Simulation summary

Formula & Symmetry & Case & experiment & Theory & Remark & Result \\
\hline
Ru$_5$Rh$_4$ & I4/mmm, #139 & 99Ru Mössbauer parameters & - & r2SCAN & - & average isomer shift relative to Ru metal 0.00 mm/s \\
HfZr$_2$Ni$_4$Bi$_2$Sb$_2$ & I-42m, #121 & - & - & r2SCAN & - & ⟨q$_{Bader}$⟩(Hf) 1.59 e; ⟨q$_{Bader}$⟩(Zr) 1.55 e; ⟨q$_{Bader}$⟩(Ni) -0.74 e; ⟨q$_{Bader}$⟩(Bi) -0.44 e; ⟨q$_{Bader}$⟩(Sb) -0.42 e \\
ScZrCr$_4$ & I-4m2, #119 & - & - & r²SCAN + SOC & - & MCA constant -0.60 MJ/m³; magneto-crystalline anisotropy energy E$_{MCA}$ -0.096 meV per magnetic atom \\
β-silicon nitride & - & native nitrogen interstitial & - & HSE06 & - & (+1/+2) double donor level above the valence band 0.24 eV; (+1/+2) double donor level below the conduction band 5.53 eV; (0/+1) donor level above the valence band 1.17 eV; (0/+1) donor level below the conduction band 4.59 eV; (-1/0) acceptor level above the valence band 2.19 eV; (-1/0) acceptor level below the conduction band 3.58 eV \\
C$_4$H$_{12}$BrP & P6$_3$mc, #186 & - & - & r²SCAN+rVV10 & - & mean Bader basin volume V$_{Bader}$ of C 13.4 Å³; mean Bader basin volume V$_{Bader}$ of H 6.5 Å³; mean Bader basin volume V$_{Bader}$ of P 6.0 Å³; mean Bader basin volume V$_{Bader}$ of Br 42.5 Å³ \\
amorphous 72.4ZnO·14.9In$_2$O$_3$·12.6SnO$_2$ & - & - & - & r²SCAN+rVV10 & a learned potential made the glass & minimum thermal conductivity at room temperature (Cahill-Pohl model) 0.93 W m-1 K-1; high-temperature limit of the Cahill-Pohl minimum thermal conductivity 1.0 W m-1 K-1; longitudinal acoustic velocity 5.13 km s⁻¹; transverse acoustic velocity 2.50 km s⁻¹ \\
CrMnCoSi & F-43m, #216 & - & - & r2SCAN & - & closest Cr–Mn contact distance 2.48 Å; closest Cr–Si contact distance 2.48 Å; closest Mn–Co contact distance 2.48 Å \\
P63/mmc LiO(10-12) on Fm-3m PbSe(100) & - & - & - & r²SCAN+rVV10 with HSE06 band edges & - & valence band offset E$_v$(LiO) − E$_v$(PbSe) -2.11 eV; conduction band offset E$_c$(LiO) − E$_c$(PbSe) 1.95 eV \\
chalcostibite copper antimony disulfide & Pnma, #62 & -0.8% biaxial strain parallel to (001) & CuSbS2 (Pnma): optical gap = 1.5 eV (surface oxidised to antimony oxide, optical measurements) & DD-r²SCANH & - & calculated VBM–CBM gap 1.6 eV \\
UBr₃Cl & C2/m, no. 12 & - & - & r²SCAN+rVV10 & - & CBM effective mass 3.80 m_0 \\
fayalite (iron orthosilicate) & - & - & - & r²SCAN+U & - & Fe a-axis RMS displacement at 298 K 0.082 Å; root-mean-square displacement of iron atoms along b at 298 K 0.076 Å; Fe c-axis RMS displacement at 298 K 0.076 Å; Si a-axis RMS displacement at 298 K 0.070 Å; root-mean-square displacement of silicon atoms along b at 298 K 0.072 Å; Si c-axis RMS displacement at 298 K 0.059 Å \\
SnMoS$_4$ & Cm, #8 & keeping the SnMoSe$_4$ lattice & - & rVV10 & - & lowest zone-center optical phonon frequency (negative if imaginary) 59.80 cm⁻¹ \\